DFT results

crystal; method; overall Grueneisen parameter (T = 300 K); Cp at room temperature [J/(mol K)]; S_298.15 [J/(mol K)]
beta-yttrium disilicate (Y2Si2O7); DFT-PBEsol; 0.205; 190.4; 186.9